formula	space group	method	result
sanmartinite (ZnWO4)	-	MACE-MPA-0 (machine-learned potential)	conventional cell volume 139.2 Å³; number of atoms in the cell 12; volume per atom 11.60 Å³
ReGaSi	P4/nmm	PET-OMat-S (machine-learned potential)	unit cell volume (6 atoms) 83.84 Å³
SbP3	R3	DFT (r2SCAN)	volume of the conventional unit cell (hexagonal axes, 12 atoms) 276.5 Å³
ZrNiSb	P63mc	DFT (LDA)	unit cell volume (6 atoms) 104.2 Å³
Ni26Bi15S16	Pm	DFT (r2SCAN)	volume of the conventional unit cell (57 atoms) 1024 Å³; volume per atom 17.97 Å³
LuZnPO	R-3m	DFT (r2SCAN)	unit-cell volume (hexagonal axes, Z = 6) 379.4 Å³; volume per atom 15.81 Å³
SrSc2O4	C2/m	r²SCAN+D3(BJ)	unit cell volume 393.0 Å³; number of atoms in the cell 28
6H-B Ba3NiSb2O9	-	revPBE+D3	unit-cell volume 423.0 Å³; number of atoms in the cell 30
hawleyite (CdS)	-	DFT (PBEsol)	unit cell volume (8 atoms) 198.8 Å³
CaZnCl4	I41/a	DFT (PBEsol)	volume of the conventional unit cell 544.1 Å³; number of formula units Z 4
FeIn	Pm-3m	DFT (LDA)	cell volume 29.04 Å³; number of atoms in the cell 2; volume per atom 14.52 Å³
SrLuAuSTe2	Cmcm	DFT (r2SCAN)	unit cell volume (Z = 4) 651.0 Å³